Calculated properties

| Compound | Symmetry | Case | Theory | Remark | Result |
|---|---|---|---|---|---|
| CaCoSi | P4/nmm | - | r2SCAN | - | largest atom-resolved magnetic moment 0.88 Bohr magnetons; volume magnetization μ0M 0.00 T; abs((N_↑ − N_↓)/(N_↑ + N_↓)) at EF 0.00 %; energy advantage of parallel spin alignment over the best alternative arrangement -26 meV per magnetic atom |
| TiRuRhAl | F4̄3m | - | r2SCAN | - | heat of formation -1.05 eV per atom |
| SiS | Cmc2₁ | - | HSE06 | - | theoretical minimum direct band gap 0.97 eV |
| CsTiF5 | Immm | - | r2SCAN | - | CBM effective mass 5.20 mₑ |
| ZnTa₂O₆ | C2/m | holes | r2SCAN+SOC | - | peak thermoelectric power factor per relaxation time at 300 K 19 ×10¹⁰ W/(m K² s); peak thermoelectric power factor per relaxation time at 600 K 34 ×10¹⁰ W/(m K² s); peak thermoelectric power factor per relaxation time at 900 K 40 ×10¹⁰ W/(m K² s) |
| V₂RhPd₂ | I4/mmm | - | r2SCAN | - | cell volume per atom 14.0 Å³/atom |
| VRuRhZn | F4̄3m | - | r2SCAN | - | free-carrier plasma energy without interband screening 1.78 eV; energy of the lowest plasmon mode 15.03 eV; percentage of solar radiation absorbed by an opaque slab 36 %; T_lum (film thickness 10 nm) 7 %; average interband ε₂ between 800 and 2500 nm 35 |
| P63/mmc RhTe(10-10) on F-43m CdS(110) | - | - | r2SCAN+rVV10 | this method failed a lab check: work of separation | work of separation (WoS) 0.81 J m⁻² |